| compound | method | conduction band lineup (In0.25Al0.5625Ga0.1875As0.3125Sb0.6875 measured from InAs) [eV] | valence band lineup (InAs measured from In0.25Al0.5625Ga0.1875As0.3125Sb0.6875) [eV] | computed energy gap of InAs [eV] | computed energy gap of In0.25Al0.5625Ga0.1875As0.3125Sb0.6875 [eV] |
|---|---|---|---|---|---|
| InAs–In0.25Al0.5625Ga0.1875As0.3125Sb0.6875 heterointerface, coherently strained to (001)-oriented InP | HSE06 + spin-orbit coupling | 1.18 | -0.336 | 0.319 | 1.17 |